At the r2SCAN+rVV10 level, Y3InP [Pnma] shows an average volume per atom of 26.8 Å³ per atom. According to PET-MAD-S 1.6 (machine-learned potential), SrPd4O8 [R-3m] (-3% biaxial strain in the (0001) plane) has an average volume per atom of 14.1 Å³ per atom.